{"compound": "Ni3Mo2O8(TeO3)", "space_group": "C2/m", "method": "r2SCAN+U", "rms displacement of Ni along the a axis at 298 K [Å]": 0.072, "rms vibrational amplitude of Ni in the b direction at 298 K [Å]": 0.069, "rms vibrational amplitude of nickel in the c direction at 298 K [Å]": 0.075, "rms displacement of Mo along the a axis at 298 K [Å]": 0.065, "rms vibrational amplitude of Mo in the b direction at 298 K [Å]": 0.063, "rms vibrational amplitude of molybdenum in the c direction at 298 K [Å]": 0.064}
{"compound": "Rb3BAs2", "space_group": "C2/c", "method": "r2SCAN+rVV10", "rms displacement of As along the a axis at 298 K [Å]": 0.147, "rms vibrational amplitude of As in the b direction at 298 K [Å]": 0.178, "rms vibrational amplitude of arsenic in the c direction at 298 K [Å]": 0.144}
{"compound": "Sr2GdMoO6", "space_group": "P21/c", "method": "r2SCAN+U", "rms displacement of Sr along the a axis at 298 K [Å]": 0.086, "rms vibrational amplitude of Sr in the b direction at 298 K [Å]": 0.089, "rms vibrational amplitude of strontium in the c direction at 298 K [Å]": 0.091, "rms displacement of Gd along the a axis at 298 K [Å]": 0.066, "rms vibrational amplitude of Gd in the b direction at 298 K [Å]": 0.065, "rms vibrational amplitude of gadolinium in the c direction at 298 K [Å]": 0.068}
{"compound": "Cs2Gd6N2Te7", "space_group": "C2/m", "method": "r2SCAN+rVV10", "rms displacement of Cs along the a axis at 298 K [Å]": 0.171, "rms vibrational amplitude of Cs in the b direction at 298 K [Å]": 0.151, "rms vibrational amplitude of cesium in the c direction at 298 K [Å]": 0.159, "rms displacement of Gd along the a axis at 298 K [Å]": 0.099, "rms vibrational amplitude of Gd in the b direction at 298 K [Å]": 0.096, "rms vibrational amplitude of gadolinium in the c direction at 298 K [Å]": 0.094}
{"compound": "K2Sn2Si2O7", "space_group": "P-3m1", "method": "r2SCAN", "rms vibrational amplitude of potassium in the c direction at 298 K [Å]": 0.121, "298 K rms displacement ⟨u_⊥c²⟩^(1/2) of potassium atoms [Å]": 0.123, "rms vibrational amplitude of tin in the c direction at 298 K [Å]": 0.086, "298 K rms displacement ⟨u_⊥c²⟩^(1/2) of tin atoms [Å]": 0.089, "rms vibrational amplitude of silicon in the c direction at 298 K [Å]": 0.088, "298 K rms displacement ⟨u_⊥c²⟩^(1/2) of silicon atoms [Å]": 0.073}
{"compound": "tetragonal Ba2YCu3O6", "space_group": "P4/mmm", "method": "r2SCAN", "rms vibrational amplitude of barium in the c direction at 298 K [Å]": 0.090, "298 K rms displacement ⟨u_⊥c²⟩^(1/2) of barium atoms [Å]": 0.085, "rms vibrational amplitude of yttrium in the c direction at 298 K [Å]": 0.081, "298 K rms displacement ⟨u_⊥c²⟩^(1/2) of yttrium atoms [Å]": 0.067, "rms vibrational amplitude of copper in the c direction at 298 K [Å]": 0.102, "298 K rms displacement ⟨u_⊥c²⟩^(1/2) of copper atoms [Å]": 0.077}
{"compound": "Na3Y3(BO3)4", "space_group": "P63mc", "method": "r2SCAN", "rms vibrational amplitude of oxygen in the c direction at 298 K [Å]": 0.107, "298 K rms displacement ⟨u_⊥c²⟩^(1/2) of oxygen atoms [Å]": 0.103}
{"compound": "SrIn2", "space_group": "P63/mmc", "method": "r2SCAN", "rms vibrational amplitude of strontium in the c direction at 298 K [Å]": 0.103, "298 K rms displacement ⟨u_⊥c²⟩^(1/2) of strontium atoms [Å]": 0.110, "rms vibrational amplitude of indium in the c direction at 298 K [Å]": 0.116, "298 K rms displacement ⟨u_⊥c²⟩^(1/2) of indium atoms [Å]": 0.097}
{"compound": "Cu2Te2O5Br2", "space_group": "P-4", "method": "r2SCAN", "rms vibrational amplitude of oxygen in the c direction at 298 K [Å]": 0.095, "298 K rms displacement ⟨u_⊥c²⟩^(1/2) of oxygen atoms [Å]": 0.131}
{"compound": "inverse spinel copper(II) gallate", "space_group": "Imma", "method": "r2SCAN", "rms displacement of O along the a axis at 298 K [Å]": 0.069, "rms vibrational amplitude of O in the b direction at 298 K [Å]": 0.067, "rms vibrational amplitude of oxygen in the c direction at 298 K [Å]": 0.074}
{"compound": "MgSn3Te4", "space_group": "P4/mmm", "method": "r2SCAN+rVV10", "rms vibrational amplitude of magnesium in the c direction at 298 K [Å]": 0.122, "298 K rms displacement ⟨u_⊥c²⟩^(1/2) of magnesium atoms [Å]": 0.195, "rms vibrational amplitude of tin in the c direction at 298 K [Å]": 0.131, "298 K rms displacement ⟨u_⊥c²⟩^(1/2) of tin atoms [Å]": 0.118, "rms vibrational amplitude of tellurium in the c direction at 298 K [Å]": 0.108, "298 K rms displacement ⟨u_⊥c²⟩^(1/2) of tellurium atoms [Å]": 0.107}
{"compound": "CsLi2BS3", "space_group": "Pnma", "method": "r2SCAN", "rms displacement of Cs along the a axis at 298 K [Å]": 0.191, "rms vibrational amplitude of Cs in the b direction at 298 K [Å]": 0.175, "rms vibrational amplitude of cesium in the c direction at 298 K [Å]": 0.165, "rms displacement of Li along the a axis at 298 K [Å]": 0.146, "rms vibrational amplitude of Li in the b direction at 298 K [Å]": 0.148, "rms vibrational amplitude of lithium in the c direction at 298 K [Å]": 0.152}
{"compound": "LiBa2Fe2N3", "space_group": "C2/c", "method": "r2SCAN", "rms displacement of Fe along the a axis at 298 K [Å]": 0.086, "rms vibrational amplitude of Fe in the b direction at 298 K [Å]": 0.081, "rms vibrational amplitude of iron in the c direction at 298 K [Å]": 0.091, "rms displacement of N along the a axis at 298 K [Å]": 0.105, "rms vibrational amplitude of N in the b direction at 298 K [Å]": 0.090, "rms vibrational amplitude of nitrogen in the c direction at 298 K [Å]": 0.109}
{"compound": "LaPS", "space_group": "Pnma", "method": "r2SCAN", "rms displacement of La along the a axis at 298 K [Å]": 0.075, "rms vibrational amplitude of La in the b direction at 298 K [Å]": 0.072, "rms vibrational amplitude of lanthanum in the c direction at 298 K [Å]": 0.086, "rms displacement of P along the a axis at 298 K [Å]": 0.088, "rms vibrational amplitude of P in the b direction at 298 K [Å]": 0.086, "rms vibrational amplitude of phosphorus in the c direction at 298 K [Å]": 0.089}
{"compound": "SrNiTeO6", "space_group": "P312", "method": "r2SCAN+U", "rms vibrational amplitude of strontium in the c direction at 298 K [Å]": 0.073, "298 K rms displacement ⟨u_⊥c²⟩^(1/2) of strontium atoms [Å]": 0.090, "rms vibrational amplitude of nickel in the c direction at 298 K [Å]": 0.074, "298 K rms displacement ⟨u_⊥c²⟩^(1/2) of nickel atoms [Å]": 0.058, "rms vibrational amplitude of tellurium in the c direction at 298 K [Å]": 0.072, "298 K rms displacement ⟨u_⊥c²⟩^(1/2) of tellurium atoms [Å]": 0.057}
{"compound": "tetragonal BaNi2As2", "method": "r2SCAN", "rms vibrational amplitude of barium in the c direction at 298 K [Å]": 0.107, "298 K rms displacement ⟨u_⊥c²⟩^(1/2) of barium atoms [Å]": 0.102, "rms vibrational amplitude of nickel in the c direction at 298 K [Å]": 0.109, "298 K rms displacement ⟨u_⊥c²⟩^(1/2) of nickel atoms [Å]": 0.129, "rms vibrational amplitude of arsenic in the c direction at 298 K [Å]": 0.115, "298 K rms displacement ⟨u_⊥c²⟩^(1/2) of arsenic atoms [Å]": 0.110}